## ScGaSn2 (P4/mmm)
r2SCAN results
Drude plasma frequency: 6.41 eV
r.m.s. Fermi speed: 9.25 ×10⁵ m/s
product of electrical resistivity ρ and carrier mean free path λ: 11.8 ×10⁻¹⁶ Ω m²
smallest principal plasma frequency: 5.43 eV
Drude plasma energy (maximum over directions): 6.85 eV
resistivity × MFP along the best axis: 10.5 ×10⁻¹⁶ Ω m²

## Pt3Ge2 (Cmcm)
r2SCAN results
Drude plasma frequency: 5.24 eV
r.m.s. Fermi speed: 6.94 ×10⁵ m/s
product of electrical resistivity ρ and carrier mean free path λ: 13.3 ×10⁻¹⁶ Ω m²
smallest principal plasma frequency: 4.42 eV
Drude plasma energy (maximum over directions): 6.53 eV
resistivity × MFP along the best axis: 9.25 ×10⁻¹⁶ Ω m²

## MnNiPd2 (P4/mmm)
r2SCAN results
Drude plasma frequency: 6.16 eV
r.m.s. Fermi speed: 5.73 ×10⁵ m/s
product of electrical resistivity ρ and carrier mean free path λ: 8.92 ×10⁻¹⁶ Ω m²
smallest principal plasma frequency: 6.11 eV
Drude plasma energy (maximum over directions): 6.27 eV
resistivity × MFP along the best axis: 8.76 ×10⁻¹⁶ Ω m²

## BaMg3Pd2 (Cmcm)
r2SCAN results
Drude plasma frequency: 3.09 eV
r.m.s. Fermi speed: 3.82 ×10⁵ m/s
product of electrical resistivity ρ and carrier mean free path λ: 21.9 ×10⁻¹⁶ Ω m²
smallest principal plasma frequency: 2.86 eV
Drude plasma energy (maximum over directions): 3.26 eV
resistivity × MFP along the best axis: 18.7 ×10⁻¹⁶ Ω m²

## Ca2RuInN (P4/mmm)
r2SCAN results
Drude plasma frequency: 4.53 eV
r.m.s. Fermi speed: 7.69 ×10⁵ m/s
product of electrical resistivity ρ and carrier mean free path λ: 18.7 ×10⁻¹⁶ Ω m²
smallest principal plasma frequency: 4.07 eV
Drude plasma energy (maximum over directions): 4.75 eV
resistivity × MFP along the best axis: 17.3 ×10⁻¹⁶ Ω m²

## CaPdAg4 (F-43m)
r2SCAN results
Drude plasma frequency: 5.36 eV
r.m.s. Fermi speed: 8.87 ×10⁵ m/s
product of electrical resistivity ρ and carrier mean free path λ: 15.4 ×10⁻¹⁶ Ω m²

## LaNiCuZn (R3m)
r2SCAN results
Drude plasma frequency: 4.54 eV
r.m.s. Fermi speed: 4.34 ×10⁵ m/s
product of electrical resistivity ρ and carrier mean free path λ: 12.0 ×10⁻¹⁶ Ω m²
smallest principal plasma frequency: 3.31 eV
Drude plasma energy (maximum over directions): 5.04 eV
resistivity × MFP along the best axis: 10.1 ×10⁻¹⁶ Ω m²

## SbTe3 (C2/m)
r2SCAN+rVV10 results
Drude plasma frequency: 9.56 eV
r.m.s. Fermi speed: 14.1 ×10⁵ m/s
product of electrical resistivity ρ and carrier mean free path λ: 7.70 ×10⁻¹⁶ Ω m²
smallest principal plasma frequency: 9.23 eV
Drude plasma energy (maximum over directions): 10.02 eV
resistivity × MFP along the best axis: 7.11 ×10⁻¹⁶ Ω m²

## PdCu2Zn2 (Immm)
r2SCAN results
Drude plasma frequency: 7.33 eV
r.m.s. Fermi speed: 8.47 ×10⁵ m/s
product of electrical resistivity ρ and carrier mean free path λ: 8.83 ×10⁻¹⁶ Ω m²
smallest principal plasma frequency: 6.27 eV
Drude plasma energy (maximum over directions): 8.48 eV
resistivity × MFP along the best axis: 7.44 ×10⁻¹⁶ Ω m²

## La4AgIn12 (Im-3m)
r2SCAN results
Drude plasma frequency: 3.58 eV
r.m.s. Fermi speed: 5.20 ×10⁵ m/s
product of electrical resistivity ρ and carrier mean free path λ: 22.2 ×10⁻¹⁶ Ω m²

## Ti4Ir2Cu3 (P-3m1)
r2SCAN results
Drude plasma frequency: 1.84 eV
r.m.s. Fermi speed: 2.27 ×10⁵ m/s
product of electrical resistivity ρ and carrier mean free path λ: 36.5 ×10⁻¹⁶ Ω m²
smallest principal plasma frequency: 1.70 eV
Drude plasma energy (maximum over directions): 1.91 eV
resistivity × MFP along the best axis: 33.6 ×10⁻¹⁶ Ω m²

## Mg4AgIn7 (C2/m)
r2SCAN results
Drude plasma frequency: 7.05 eV
r.m.s. Fermi speed: 11.0 ×10⁵ m/s
product of electrical resistivity ρ and carrier mean free path λ: 11.5 ×10⁻¹⁶ Ω m²
smallest principal plasma frequency: 6.63 eV
Drude plasma energy (maximum over directions): 7.47 eV
resistivity × MFP along the best axis: 10.3 ×10⁻¹⁶ Ω m²

## Zr6Sn2P (P-62m)
r2SCAN results
Drude plasma frequency: 2.28 eV
r.m.s. Fermi speed: 3.83 ×10⁵ m/s
product of electrical resistivity ρ and carrier mean free path λ: 37.3 ×10⁻¹⁶ Ω m²
smallest principal plasma frequency: 1.47 eV
Drude plasma energy (maximum over directions): 3.35 eV
resistivity × MFP along the best axis: 17.3 ×10⁻¹⁶ Ω m²

## Sr10As4O3 (I4/mmm)
r2SCAN+rVV10 results
Drude plasma frequency: 2.41 eV
r.m.s. Fermi speed: 3.88 ×10⁵ m/s
product of electrical resistivity ρ and carrier mean free path λ: 34.8 ×10⁻¹⁶ Ω m²
smallest principal plasma frequency: 1.25 eV
Drude plasma energy (maximum over directions): 2.82 eV
resistivity × MFP along the best axis: 25.7 ×10⁻¹⁶ Ω m²

## HfTiCSe (R3m)
r2SCAN results
Drude plasma frequency: 1.97 eV
r.m.s. Fermi speed: 3.93 ×10⁵ m/s
product of electrical resistivity ρ and carrier mean free path λ: 51.8 ×10⁻¹⁶ Ω m²
smallest principal plasma frequency: 1.54 eV
Drude plasma energy (maximum over directions): 2.15 eV
resistivity × MFP along the best axis: 45.1 ×10⁻¹⁶ Ω m²

## Sc3ZrN3 (I-43m)
r2SCAN results
Drude plasma frequency: 2.02 eV
r.m.s. Fermi speed: 2.52 ×10⁵ m/s
product of electrical resistivity ρ and carrier mean free path λ: 32.6 ×10⁻¹⁶ Ω m²

## Y8SiSe3S3 (R-3m)
r2SCAN results
Drude plasma frequency: 2.58 eV
r.m.s. Fermi speed: 4.07 ×10⁵ m/s
product of electrical resistivity ρ and carrier mean free path λ: 32.7 ×10⁻¹⁶ Ω m²
smallest principal plasma frequency: 2.13 eV
Drude plasma energy (maximum over directions): 2.78 eV
resistivity × MFP along the best axis: 28.4 ×10⁻¹⁶ Ω m²

## Sn2AsS (R-3m)
r2SCAN results
Drude plasma frequency: 5.67 eV
r.m.s. Fermi speed: 7.64 ×10⁵ m/s
product of electrical resistivity ρ and carrier mean free path λ: 12.9 ×10⁻¹⁶ Ω m²
smallest principal plasma frequency: 5.63 eV
Drude plasma energy (maximum over directions): 5.68 eV
resistivity × MFP along the best axis: 12.8 ×10⁻¹⁶ Ω m²

## Ag3Zn (I4/mmm)
r2SCAN results
Drude plasma frequency: 9.13 eV
r.m.s. Fermi speed: 14.2 ×10⁵ m/s
product of electrical resistivity ρ and carrier mean free path λ: 8.50 ×10⁻¹⁶ Ω m²
smallest principal plasma frequency: 8.98 eV
Drude plasma energy (maximum over directions): 9.43 eV
resistivity × MFP along the best axis: 8.09 ×10⁻¹⁶ Ω m²

## VMoIr6 (P-6m2)
r2SCAN results
Drude plasma frequency: 4.96 eV
r.m.s. Fermi speed: 5.27 ×10⁵ m/s
product of electrical resistivity ρ and carrier mean free path λ: 11.4 ×10⁻¹⁶ Ω m²
smallest principal plasma frequency: 4.87 eV
Drude plasma energy (maximum over directions): 5.12 eV
resistivity × MFP along the best axis: 10.5 ×10⁻¹⁶ Ω m²

## UNbB4 (P6/mmm)
r2SCAN results
Drude plasma frequency: 3.56 eV
r.m.s. Fermi speed: 3.68 ×10⁵ m/s
product of electrical resistivity ρ and carrier mean free path λ: 16.6 ×10⁻¹⁶ Ω m²
smallest principal plasma frequency: 2.52 eV
Drude plasma energy (maximum over directions): 3.98 eV
resistivity × MFP along the best axis: 13.2 ×10⁻¹⁶ Ω m²

## NdMnGeH (P4/nmm)
r2SCAN results
Drude plasma frequency: 0.28 eV
r.m.s. Fermi speed: 1.98 ×10⁵ m/s
smallest principal plasma frequency: 0.23 eV
Drude plasma energy (maximum over directions): 0.31 eV

## ScRh3Ge2 (P63/mmc)
r2SCAN results
Drude plasma frequency: 5.17 eV
r.m.s. Fermi speed: 7.01 ×10⁵ m/s
product of electrical resistivity ρ and carrier mean free path λ: 13.1 ×10⁻¹⁶ Ω m²
smallest principal plasma frequency: 3.44 eV
Drude plasma energy (maximum over directions): 5.85 eV
resistivity × MFP along the best axis: 10.1 ×10⁻¹⁶ Ω m²

## BaAlV2O8 (P-3m1)
r2SCAN results
Drude plasma frequency: 1.09 eV
r.m.s. Fermi speed: 1.24 ×10⁵ m/s
product of electrical resistivity ρ and carrier mean free path λ: 55.9 ×10⁻¹⁶ Ω m²
smallest principal plasma frequency: 0.62 eV
Drude plasma energy (maximum over directions): 1.26 eV
resistivity × MFP along the best axis: 43.0 ×10⁻¹⁶ Ω m²